1. Ca₄GaNbO₈ in P2₁/c, no. 14: r2SCAN meta-GGA (remark: has imaginary modes; without LO-TO splitting) highest optical phonon frequency at Γ 816 cm^-1
2. MnPtZn2 in Fm-3m: r2SCAN meta-GGA C_abs/V of a small sphere in water (400–700 nm) 26 μm²/μm³, C_abs/V of a small sphere in water (700–1350 nm) 6.6 μm²/μm³
3. RbLiHfF₆ in P312, no. 149: PET-MAD-S 1.6 (machine-learned potential) lowest ω_opt(Γ) (< 0 if imaginary) 65.67 cm^-1
4. KNbO₃/BaₓCa₁₋ₓTiO₃ (x = 0.5) heterojunction, coherently strained to (001)-oriented PbTiO₃: a dielectric-dependent hybrid with spin–orbit coupling VBM of the first layer relative to the second layer -0.162 eV, calculated band gap Eg of the first layer 2.96 eV, calculated band gap Eg of the second layer 3.37 eV
5. Ta₄CN in C2/m, no. 12: r2SCAN meta-GGA DOS near EF (about ±0.2 eV) 0.382 states/eV per atom
6. MnAu₄ in I4/mmm, no. 139: r2SCAN meta-GGA plasma energy ħω_p 6.35 eV, square root of the mean-square Fermi velocity 8.98 ×10⁵ m/s, resistivity–mean free path product (ρλ) 11.5 ×10⁻¹⁶ Ω m², minimum unscreened plasma frequency 6.06 eV, max. plasma freq. 6.49 eV, resistivity scaling figure of merit ρλ for the best axis 10.7 ×10⁻¹⁶ Ω m²
7. sinoite (disilicon dinitride oxide), silicon monovacancy, in the growth that favours it most: r²SCAN with HSE06 band edges (remark: further charges may be stable) charge-state +1 formation energy (EF at the VB maximum) 9.20 eV, charge-state 0 formation energy (EF at the VB maximum) 10.40 eV, charge-state -1 formation energy (EF at the VB maximum) 13.06 eV, charge-state -2 formation energy (EF at the VB maximum) 15.63 eV, charge-state -3 formation energy (EF at the VB maximum) 19.78 eV, charge-state -4 formation energy (EF at the VB maximum) 24.21 eV
8. alpha′-Ag3In in Pm-3m, +3.38% shear strain between [001] and [110]: DFT-LDA lowest ω_opt(Γ) (< 0 if imaginary) 98.22 cm^-1
9. Nb5Se2S2 in C2/m: r2SCAN meta-GGA reflectivity at 450 nm 49 %, reflectivity at 550 nm 50 %, reflectivity at 633 nm 53 %, reflectivity at 650 nm 54 %
10. La₃RuTe in C2/m, no. 12, bromine at the tellurium position, 1 in 6: r²SCAN+rVV10+SOC (remark: doubtful: the cells may differ in a second way, such as a distortion that only some of them made, so their differences needn't come from the stated change) DOS near EF (about ±0.4 eV) 0.690 states/eV per atom
11. Ba4AsS2Br in P2/m: r²SCAN+rVV10 electron density-of-states effective mass 0.53 m_0, effective density of states in the conduction band at 300 K 9.7e+18 cm^-3, energy offset of the second conduction band from the first 0.01 eV, hole effective mass 0.71 m_0, DOS effective mass m*_DOS (holes) 1.1 m_0, Nv at 300 K 2.9e+19 cm^-3
12. TbPdIn in P-62m, (11-21) surface, ending in PdIn over Tb: r2SCAN meta-GGA WF 4.03 eV
13. Mg₃MnO₄ in Pm-3m, no. 221: r²SCAN+U electron density-of-states effective mass 0.35 m_0, effective density of states in the conduction band at 300 K 5.2e+18 cm^-3, energy offset of the next same-spin conduction band 1.67 eV, hole effective mass 3.8 m_0, DOS effective mass m*_DOS (holes) 20 m_0, Nv at 300 K 2.2e+21 cm^-3
14. C12H12F3NO3S in P1: r²SCAN+rVV10 B/G ratio 2.38, longitudinal wave velocity 3.44 km s⁻¹, shear sound velocity 1.79 km s⁻¹, mean sound velocity vm 2.00 km s⁻¹, Debye temperature (ΘD) 283 K, κ_min 0.88 W m⁻¹ K⁻¹
15. LaBr2F in R3m: r²SCAN+rVV10 electron effective mass m* 43.00 m_0
16. VFeRh₂ in I4/mmm, no. 139: r2SCAN meta-GGA plasma energy ħω_p 4.80 eV, square root of the mean-square Fermi velocity 3.76 ×10⁵ m/s, resistivity–mean free path product (ρλ) 8.61 ×10⁻¹⁶ Ω m², minimum unscreened plasma frequency 4.73 eV, max. plasma freq. 4.93 eV, resistivity scaling figure of merit ρλ for the best axis 8.21 ×10⁻¹⁶ Ω m²
17. WSSe/ZrSe₂ vdW heterojunction: r²SCAN+rVV10 binding energy per unit area 15.86 meV/Å^2, van der Waals gap 3.466 Å, interlayer dipole step -0.115 eV
18. CoThF6 in R-3: r²SCAN+U ΔE_hull 98 meV per atom, volumetric mass density 5.25 g/cc, formation enthalpy with spin-orbit coupling -3.574 eV atom⁻¹
19. C₄₉-TiSi₂/Si(111) stack, with Mg segregation: r2SCAN meta-GGA areal energy density of the interface 1.29 J/m2
20. Li₅NBr₂ in Immm, no. 71, conduction-band electrons: HSE06 with spin–orbit coupling Seebeck coefficient (1e+18 cm⁻³ doping, 300 K) -365 μV/K, Seebeck coefficient (1e+19 cm⁻³ doping, 300 K) -179 μV/K, Seebeck coefficient (1e+20 cm⁻³ doping, 300 K) -52 μV/K
21. LiLaZr₂N₄ in Cmcm, no. 63: HSE06 hybrid DFT calculated energy gap 0.89 eV
22. CdCl2-type nickelous iodide in R-3m, no. 166: r²SCAN+U+rVV10 effective hole mass parallel to the ab plane 1.0 m_0, hole eff. mass (c direction) 35 m_0
23. Tl₂InP₂S₇ in C2/m, no. 12: r²SCAN+rVV10 electron m* at 5° relative to the c axis 0.79 m_0, me* along b 0.81 m_0, electron effective mass at 5° from the normal to the bc plane 1.6 m_0
24. CaZn₅O₆ in P31m, no. 157: DFT (PBEsol) Debye temperature from elastic constants 372.6 K
25. Ti₅Ge₂Sb₂ in Cmce, no. 64: r2SCAN meta-GGA ε2^inter(3 eV) 15, ε2^inter(5 eV) 11
26. Hf₂VS₄Se₂ in P3m1, no. 156: rev-vdW-DF2 volumetric mass density 5.842 g/cc, average nearest-neighbor distance 2.542 Å, a-axis lattice constant 3.459 Å, cell length c 19.05 Å, avg. NN distance at the Hf site (6 neighbors) 2.547 Å
27. wolframite-type scandium orthotantalate: HSE06+BSE binding energy Eb of the lowest-energy direct exciton 0.698 eV, lowest optically allowed excitonic transition energy 5.291 eV, index of refraction n at a wavelength of 589 nm accounting for electron-hole attraction 2.282
28. Ni₈Pd in I4/mmm, no. 139: r2SCAN meta-GGA C_abs/V of a small sphere in water (400–700 nm) 14 μm²/μm³, C_abs/V of a small sphere in water (700–1350 nm) 3.2 μm²/μm³
29. amorphous NbTaOx (Nb:Ta = 51:49): r²SCAN+rVV10 (remark: a learned potential made the glass) specific mass 5.73 g/cc
30. Sc₆NiAg₂ in Amm2, no. 38: r2SCAN meta-GGA Bader partial charge averaged over Sc sites 1.21 e, Bader partial charge averaged over Ni sites -2.89 e, Bader partial charge averaged over Ag sites -2.19 e
31. MoSeS/MoₓW₁₋ₓS₂ (x = 0.5) vdW heterojunction: r²SCAN+rVV10 with HSE06 band edges (remark: this method failed a lab check: barrier for holes) VBM of the bottom layer relative to the top layer 0.232 eV
32. anti-CdI2-type dititanium monoxide, +1% uniaxial strain along [1-100]: SevenNet-l3i5 (machine-learned potential) lowest ω_opt(Γ) (< 0 if imaginary) 183.6 cm^-1